Within DFT (r2SCAN), SrPt₁₂B₆ (space group R-3m, no. 166) is found to have a unscreened plasma energy of free electrons of 3.32 eV, a least unscreened plasma energy over polarisations of 3.06 eV, a sunlight absorbed by an opaque piece of 44 %, a daylight through a 10 nm film of 26 %, a width of hyperbolic range of 0.00 eV and a mean interband ε2 from 800 to 2500 nm of 35.